First-principles data

In experiments on Co2Ge (hexagonal, P63/mmc), the density is 8.91 g/cm³. Within r²SCAN, Co2Ge (P4/nmm, tetragonal) is found to have an energy above the hull (EAH) of 145 meV per atom, an atomization energy per atom of 4.37 eV per atom, an electronic density of states at the Fermi level N(EF) of 0.70 per eV per atom, a Sommerfeld parameter γ from the bare DOS at EF of 4.98 mJ/(mol K²) and a mass per unit volume of 8.61 g/cc.
Within r²SCAN, HfPt6Sb (P4/mmm, tetragonal) is found to have an energy above the hull (EAH) of 74 meV per atom, an atomization energy per atom of 6.01 eV per atom, an electronic density of states at the Fermi level N(EF) of 0.41 per eV per atom, a Sommerfeld parameter γ from the bare DOS at EF of 7.76 mJ/(mol K²), a mass per unit volume of 18.61 g/cc and a spin-orbit-corrected formation energy per atom of -0.604 eV per atom.
Within r²SCAN, MgNi2P2 (I4/mmm, tetragonal) is found to have an energy above the hull (EAH) of 22 meV per atom, an atomization energy per atom of 4.15 eV per atom, an electronic density of states at the Fermi level N(EF) of 0.41 per eV per atom, a Sommerfeld parameter γ from the bare DOS at EF of 4.80 mJ/(mol K²) and a mass per unit volume of 5.16 g/cc.
Ta3W (R-3m, rhombohedral) was studied in r²SCAN, where its energy above the hull (EAH) equals 36 meV per atom, its atomization energy per atom equals 7.99 eV per atom, its electronic density of states at the Fermi level N(EF) equals 0.99 per eV per atom, its Sommerfeld parameter γ from the bare DOS at EF equals 9.32 mJ/(mol K²), its mass per unit volume equals 17.35 g/cc and its spin-orbit-corrected formation energy per atom equals -0.026 eV per atom.
Within r²SCAN, Sc5Ag3 (P4/mmm) is found to have an energy above the hull (EAH) of 25 meV per atom, an atomization energy per atom of 3.78 eV per atom, an electronic density of states at the Fermi level N(EF) of 0.68 per eV per atom, a Sommerfeld parameter γ from the bare DOS at EF of 12.88 mJ/(mol K²) and a mass per unit volume of 5.37 g/cc.
Within r²SCAN, LaAgGa (Pmma, orthorhombic) is found to have an energy above the hull (EAH) of 50 meV per atom, an atomization energy per atom of 3.73 eV per atom, an electronic density of states at the Fermi level N(EF) of 0.64 per eV per atom, a Sommerfeld parameter γ from the bare DOS at EF of 4.53 mJ/(mol K²) and a mass per unit volume of 7.08 g/cc.
Within r²SCAN, LaCuAg2 (C2/c, monoclinic) is found to have an energy above the hull (EAH) of 38 meV per atom, an atomization energy per atom of 3.59 eV per atom, an electronic density of states at the Fermi level N(EF) of 0.61 per eV per atom, a Sommerfeld parameter γ from the bare DOS at EF of 5.80 mJ/(mol K²) and a mass per unit volume of 8.31 g/cc.
Within r²SCAN, SrMnIrSi2 (I-4m2, tetragonal) is found to have an energy above the hull (EAH) of 24 meV per atom, an atomization energy per atom of 4.98 eV per atom, an electronic density of states at the Fermi level N(EF) of 0.36 per eV per atom, a Sommerfeld parameter γ from the bare DOS at EF of 4.30 mJ/(mol K²), a mass per unit volume of 7.31 g/cc and a spin-orbit-corrected formation energy per atom of -0.680 eV per atom.
Within r²SCAN, Ti2Nb4Al3C3 (C2/c, monoclinic) is found to have an energy above the hull (EAH) of 6 meV per atom, an atomization energy per atom of 6.41 eV per atom, an electronic density of states at the Fermi level N(EF) of 0.34 per eV per atom, a Sommerfeld parameter γ from the bare DOS at EF of 9.6 mJ/(mol K²) and a mass per unit volume of 5.66 g/cc.
NbWPt6 (P-6m2, hexagonal) was studied in r²SCAN, where its energy above the hull (EAH) equals 46 meV per atom, its atomization energy per atom equals 6.53 eV per atom, its electronic density of states at the Fermi level N(EF) equals 0.35 per eV per atom, its Sommerfeld parameter γ from the bare DOS at EF equals 6.64 mJ/(mol K²), its mass per unit volume equals 19.43 g/cc and its spin-orbit-corrected formation energy per atom equals -0.447 eV per atom.
La5Sn3 (I4/mcm, tetragonal) was studied in r²SCAN, where its energy above the hull (EAH) equals 0.0 meV per atom, its atomization energy per atom equals 4.51 eV per atom, its electronic density of states at the Fermi level N(EF) equals 0.83 per eV per atom, its Sommerfeld parameter γ from the bare DOS at EF equals 15.68 mJ/(mol K²), its mass per unit volume equals 6.53 g/cc and its spin-orbit-corrected formation energy per atom equals -0.835 eV per atom.
Y5As4Te (C2/m) was studied in r²SCAN+rVV10, where its energy above the hull (EAH) equals 3 meV per atom, its atomization energy per atom equals 5.47 eV per atom, its electronic density of states at the Fermi level N(EF) equals 0.20 per eV per atom, its Sommerfeld parameter γ from the bare DOS at EF equals 4.6 mJ/(mol K²), its mass per unit volume equals 5.73 g/cc and its spin-orbit-corrected formation energy per atom equals -1.820 eV per atom.
Within r²SCAN, NdSeS (P2_1/c, monoclinic) is found to have an energy above the hull (EAH) of 0.0 meV per atom, an electronic density of states at the Fermi level N(EF) of 0.06 per eV per atom, a Sommerfeld parameter γ from the bare DOS at EF of 0.45 mJ/(mol K²) and a mass per unit volume of 6.02 g/cc.
Within r²SCAN, SrFeIrAs2 (I-4m2) is found to have an energy above the hull (EAH) of 108 meV per atom, an atomization energy per atom of 4.49 eV per atom, an electronic density of states at the Fermi level N(EF) of 0.63 per eV per atom, a Sommerfeld parameter γ from the bare DOS at EF of 7.45 mJ/(mol K²), a mass per unit volume of 8.10 g/cc and a spin-orbit-corrected formation energy per atom of -0.624 eV per atom.
Within r²SCAN, Sc6GaBi2 (P-62m, hexagonal) is found to have an energy above the hull (EAH) of 0.0 meV per atom, an atomization energy per atom of 4.14 eV per atom, an electronic density of states at the Fermi level N(EF) of 0.66 per eV per atom, a Sommerfeld parameter γ from the bare DOS at EF of 14.04 mJ/(mol K²), a mass per unit volume of 5.88 g/cc and a spin-orbit-corrected formation energy per atom of -0.608 eV per atom.
CaPtP (P-6m2, hexagonal) was studied in r²SCAN, where its energy above the hull (EAH) equals 26 meV per atom, its atomization energy per atom equals 4.98 eV per atom, its electronic density of states at the Fermi level N(EF) equals 0.39 per eV per atom, its Sommerfeld parameter γ from the bare DOS at EF equals 2.79 mJ/(mol K²), its mass per unit volume equals 7.40 g/cc and its spin-orbit-corrected formation energy per atom equals -1.244 eV per atom.
PtCuAl4 (P4/mmm, tetragonal) was studied in r²SCAN, where its energy above the hull (EAH) equals 4 meV per atom, its atomization energy per atom equals 4.58 eV per atom, its electronic density of states at the Fermi level N(EF) equals 0.35 per eV per atom, its Sommerfeld parameter γ from the bare DOS at EF equals 4.86 mJ/(mol K²), its mass per unit volume equals 6.15 g/cc and its spin-orbit-corrected formation energy per atom equals -0.584 eV per atom.
Rb3Y2HfS6 (C2/m, monoclinic) was studied in r²SCAN+rVV10, where its energy above the hull (EAH) equals 41 meV per atom, its atomization energy per atom equals 5.02 eV per atom, its electronic density of states at the Fermi level N(EF) equals 0.34 per eV per atom, its Sommerfeld parameter γ from the bare DOS at EF equals 9.6 mJ/(mol K²), its mass per unit volume equals 4.37 g/cc and its spin-orbit-corrected formation energy per atom equals -1.992 eV per atom.
Within r²SCAN, Ca3Mg2Ag (P4/mmm) is found to have an energy above the hull (EAH) of 45 meV per atom, an atomization energy per atom of 2.23 eV per atom, an electronic density of states at the Fermi level N(EF) of 0.80 per eV per atom, a Sommerfeld parameter γ from the bare DOS at EF of 11.28 mJ/(mol K²) and a mass per unit volume of 2.63 g/cc.
Within r²SCAN+rVV10, Co2RhTa4Se12 (C2/m, monoclinic) is found to have an energy above the hull (EAH) of 9 meV per atom, an atomization energy per atom of 5.05 eV per atom, an electronic density of states at the Fermi level N(EF) of 0.15 per eV per atom, a Sommerfeld parameter γ from the bare DOS at EF of 6.6 mJ/(mol K²), a mass per unit volume of 7.81 g/cc and a spin-orbit-corrected formation energy per atom of -0.755 eV per atom.
Sc2SbS (Pnma, orthorhombic) was studied in r²SCAN, where its energy above the hull (EAH) equals 0.0 meV per atom, its atomization energy per atom equals 5.02 eV per atom, its electronic density of states at the Fermi level N(EF) equals 0.36 per eV per atom, its Sommerfeld parameter γ from the bare DOS at EF equals 3.36 mJ/(mol K²), its mass per unit volume equals 4.58 g/cc and its spin-orbit-corrected formation energy per atom equals -1.631 eV per atom.
Sc3VPt12 (P4/mmm) was studied in r²SCAN, where its energy above the hull (EAH) equals 0.0 meV per atom, its atomization energy per atom equals 6.28 eV per atom, its electronic density of states at the Fermi level N(EF) equals 0.67 per eV per atom, its Sommerfeld parameter γ from the bare DOS at EF equals 25.1 mJ/(mol K²), its mass per unit volume equals 16.92 g/cc and its spin-orbit-corrected formation energy per atom equals -0.946 eV per atom.
Au4Ga3Sn3 (P3m1, trigonal) was studied in r²SCAN, where its energy above the hull (EAH) equals 15 meV per atom, its atomization energy per atom equals 3.36 eV per atom, its electronic density of states at the Fermi level N(EF) equals 0.33 per eV per atom, its Sommerfeld parameter γ from the bare DOS at EF equals 7.9 mJ/(mol K²), its mass per unit volume equals 10.46 g/cc and its spin-orbit-corrected formation energy per atom equals -0.178 eV per atom.
Pd7Al3 (C2/m, monoclinic) was studied in r²SCAN, where its energy above the hull (EAH) equals 1 meV per atom, its atomization energy per atom equals 4.71 eV per atom, its electronic density of states at the Fermi level N(EF) equals 0.29 per eV per atom, its Sommerfeld parameter γ from the bare DOS at EF equals 6.9 mJ/(mol K²) and its mass per unit volume equals 9.51 g/cc.